First-principles data

Calculations on the point defect As_Te in HgZn3Te4 [Pmn21] with a hydrogen-like model (on r²SCAN+rVV10's band mass) (remark: a hydrogen-like estimate) yield a defect's acceptor level, above the valence-band top of 0.05 eV and a defect's deepest level, from the nearer band edge of 0.05 eV. Calculations on CuCdVO4 [Cmcm] (wavelength: 450) with HSE06 with independent particles, at long wavelengths yield a long-wave refractive index by independent particles on HSE06's bands of 2.21 and a long-wave birefringence by independent particles on HSE06's bands of 0.277. With SevenNet-l3i5 (machine-learned potential), we obtain for TiTaCu [P4/nmm] (at 6 GPa) a lowest optical phonon at the zone centre (negative if imaginary) of 85.28 cm⁻¹. With r2SCAN, we obtain for Sr2Pt4Zn3Si [P-4m2] a mean Bader charge (Sr) of 1.44 e, a mean Bader charge (Pt) of -1.19 e, a mean Bader charge (Zn) of 0.38 e and a mean Bader charge (Si) of 0.75 e. Calculations on the point defect Sc_Hf in amorphous O-Hf-Si (16.7 at.% Hf and 16.7 at.% Si, balance O) (mean over sites) with HSE06 (remark: this method failed its lab check; a learned potential made the glass) yield a transition level above valence band (0/-1) of 1.14 eV and a transition level below conduction band (0/-1) of 4.80 eV. With r²SCAN+U, we obtain for CoIn2O4 [Fd-3m] (at 600 K) a frequency below which heat is carried (50%) of 48 cm-1 and a frequency below which heat is carried (90%) of 135 cm-1. Calculations on Nb2VMo8 [P1] with r2SCAN yield a states at the Fermi level of 0.50 per eV per atom. Calculations on alpha-calcium pentafluoroaluminate with r2SCAN yield an elastic constant (C11) of 203 GPa, an elastic constant (C12) of 25.4 GPa, an elastic constant (C13) of 64.4 GPa, an elastic constant (C22) of 153 GPa, an elastic constant (C23) of 55.0 GPa and an elastic constant (C33) of 132 GPa. With r2SCAN, we obtain for HfRhPtGa [I-4m2] a bulk modulus of 206 GPa. With r2SCAN, we obtain for Nb2Fe5AlB2 [P4/mbm] a site moments (Nb) of -0.06 μB. Calculations on Fe2TiO5 [C2/c] (at 600 K) with r²SCAN+U yield a lattice thermal conductivity of 3.0 W/(m K), an isotopically pure lattice thermal conductivity of 3.0 W/(m K), a lattice thermal conductivity in 100 nm grains of 2.7 W/(m K), a lattice thermal diffusivity of 0.82 mm²/s, an isochoric heat capacity of 3.66 MJ/(m³ K) and a heat capacity weighted anharmonic linewidth percent of frequency of 7.5. Calculations on Ta4VMo5 [P4/mmm] with r2SCAN yield a states at Fermi level with spin-orbit coupling of 0.62 per eV per atom. With r²SCAN+D3(BJ), we obtain for C16H8N2 [P-1] (remark: without LO-TO splitting) a highest zone-center phonon of 3207 cm-1. Calculations on Na3Li2TcO6 [C2/m] with r2SCAN yield an energy above hull of 12 meV/atom, a cohesive energy of 4.30 eV/atom and a density of 3.73 g/cm³. Calculations on WRe2S5Te [P3m1] (on the lattice of WTa2S5Te) with r²SCAN+D3(BJ)+SOC yield a theoretical band gap of 0.00 eV. Calculations on MgZnTe2 [P-4m2] (+1.5% biaxial strain in the (100) plane, other dimensions held) with r2SCAN yield a mean distance to the nearest neighbour of 2.722 Å, a shortest distance from Te to its first shell of neighbours of 2.690 Å and a longest distance from Te to its first shell of neighbours of 2.811 Å.